DFT results

Zn₃Al₂SeS₅ in R3 by r²SCAN → average ħω_LO 40 meV
PtP₂S₆ in C2 by r²SCAN+rVV10 and r²SCAN → average ħω_LO 43 meV
Ge₂O₃ in R3̄ by r²SCAN+rVV10 and r²SCAN → average ħω_LO 76 meV
CsTmS₂ in R3̄m by r²SCAN+rVV10 and r²SCAN → average ħω_LO 33 meV
AgBiIn₄S₈ in R3m by r²SCAN → average ħω_LO 33 meV
Ca5As3F in I4/mcm by r²SCAN → average ħω_LO 25 meV
AgCu2PS4 in I-42m by r²SCAN → average ħω_LO 34 meV
WCl6 in P-3m1 by r²SCAN+rVV10 and r²SCAN → average ħω_LO 36 meV